Simulation summary

DFT-r2SCAN predicts that the (10-12) surface of EuZnGe (P63/mmc) (ending in ZnGe over 2 Eu) has an E_surf of 0.94 J/m2.
DFT-HSE06 gives the Mg4Pd5Au(110) surface (P4/mmm, no. 123) (4.5 Å film) (remark: doubtful: it includes the strain energy of another functional's geometry) an E_surf of 1.06 J/m2.
DFT-r2SCAN gives the AuAl31(221) surface (Pm-3m, no. 221) an E_surf of 1.02 J/m2.
PET-MAD-S 1.6 (machine-learned potential) predicts that the SrYAgSTe2(010) surface (Cmcm, no. 63) (21.4 Å film) has an E_surf of 0.60 J/m2.
vdW-DF-C09 predicts that the (101) surface of Y2CoAl4Ge2 (I4/mmm) (8.0 Å film) (remark: doubtful: it includes the strain energy of another functional's geometry) has an E_surf of 1.79 J/m2.
DFT-r2SCAN predicts that the Ca4Nb2O9(20-3) surface (P21/c, no. 14) has an E_surf of 1.15 J/m2.
DFT-r2SCAN predicts that the Ba6Al2Te3O18(011) surface (Immm, no. 71) has an E_surf of 0.89 J/m2.
DFT-r2SCAN predicts that the Ba(BrO3)2(110) surface (C2/c, no. 15) has an E_surf of 0.30 J/m2.